Simulation summary

| Crystal | Space group | Case | Method | Remark | Thermoelectric power (TEP) at 300 K with doping of 1e+18 per cubic centimetre [uV/K] | Thermoelectric power (TEP) at 300 K with doping of 1e+19 per cubic centimetre [uV/K] | Thermoelectric power (TEP) at 300 K with doping of 1e+20 per cubic centimetre [uV/K] | Thermoelectric power (TEP) at 300 K with doping of 1e+21 per cubic centimetre [uV/K] |
|---|---|---|---|---|---|---|---|---|
| CuRhS2 | R-3m | electrons | r²SCAN+SOC | The undoped crystal's own electrons and holes change the coefficient by 10 μV/K or more up to 10¹⁹ per cm³ at 900 K, and the second set's often at heavier doping and lower temperature too. Those values hang on the gap, and on giving electrons and holes the same relaxation time. r2SCAN usually makes a gap too narrow. HSE06 gives these bands a gap of 1.65 eV | -519 | -323 | -144 | -42 |
| BaZnPb | P63/mmc | electrons | r²SCAN+SOC | The undoped crystal's own electrons and holes change the coefficient by 10 μV/K or more up to 10²¹ per cm³ at 300 K, up to 10²¹ at 600 K and up to 10²¹ at 900 K, and the second set's often at heavier doping and lower temperature too. Those values hang on the overlap, and on giving electrons and holes the same relaxation time. r2SCAN can close a real gap | -30 | -30 | -31 | -37 |
| tetragonal NiZn | - | holes | r²SCAN+SOC | The undoped crystal's own electrons and holes change the coefficient by 10 μV/K or more up to 10²¹ per cm³ at 300 K, up to 10²¹ at 600 K and up to 10²¹ at 900 K, and the second set's often at heavier doping and lower temperature too. Those values, of which some even have their sign reversed, hang on the overlap, and on giving electrons and holes the same relaxation time | -3 | -3 | -3 | -3 |
| BiScTe$_{3}$ | R3m | holes | r²SCAN+SOC | The undoped crystal's own electrons and holes change the coefficient by 10 μV/K or more up to 10¹⁹ per cm³ at 300 K, up to 10¹⁹ at 600 K and up to 10²⁰ at 900 K, and the second set's often at heavier doping and lower temperature too. Those values hang on the gap, and on giving electrons and holes the same relaxation time. r2SCAN usually makes a gap too narrow. HSE06 gives these bands a gap of 0.02 eV | 30 | 96 | 77 | 25 |
| CsO$_{2}$Sm | P6$_{3}$/mmc | holes | r²SCAN+SOC | - | 721 | 523 | 334 | 172 |
| Ag$_{2}$SrTe$_{2}$ | P$\bar{3}$m1 | holes | HSE06+SOC | - | 372 | 203 | 102 | 27 |
| GeSe$_{4}$Sr$_{2}$ | Ama2 | holes | HSE06+SOC | - | 560 | 366 | 198 | 70 |
| AgO$_{7}$Se$_{2}$Ta | Cmcm | conduction electrons | HSE06+SOC | - | -638 | -440 | -245 | -68 |